Q: What does r²SCAN give for BaSrLa4Mg2O10 (space group I422)?
A: The unit-cell volume is 546.3 Å³, the number of formula units Z is 2 and the volume per atom is 15.18 Å³.